crystal; space group; method; remark; result
FeSi-type CrGe; -; DFT-LDA; other calculations of this phase find no net moment; total magnetic moment per formula unit 0.81 μB
O5 Si1 Ti2; I41/amd; r²SCAN; -; magnetic moment 0.00 μB per formula unit
Dy3NpO8; I4/mmm; r²SCAN; 4f moments left out; total spin moment 0.00 μB per formula unit
W3Te2Se4; P3m1; r2SCAN+rVV10; -; net magnetic moment 0.00 μB/formula unit